monoclinic TlMnF4 in C2/c by r²SCAN+U → rms displacement along one axis at 298 K (Tl) 0.165 Å, rms displacement along one axis at 298 K (Mn) 0.096 Å, rms displacement along one axis at 298 K (F) 0.143 Å
tetragonal LaMnSbO in P4/nmm by r²SCAN → rms displacement along one axis at 298 K (La) 0.084 Å, rms displacement along one axis at 298 K (Mn) 0.100 Å, rms displacement along one axis at 298 K (Sb) 0.094 Å, rms displacement along one axis at 298 K (O) 0.089 Å
gallogermanate bromide sodalite (Na4Ga3Ge3O12Br) by r²SCAN → rms displacement along one axis at 298 K (Na) 0.133 Å, rms displacement along one axis at 298 K (Ga) 0.092 Å, rms displacement along one axis at 298 K (Ge) 0.088 Å, rms displacement along one axis at 298 K (O) 0.117 Å, rms displacement along one axis at 298 K (Br) 0.158 Å
orthorhombic Ta2Ni3S8 in Pbam by r²SCAN → rms displacement along one axis at 298 K (Ni) 0.081 Å, rms displacement along one axis at 298 K (Ta) 0.072 Å, rms displacement along one axis at 298 K (S) 0.083 Å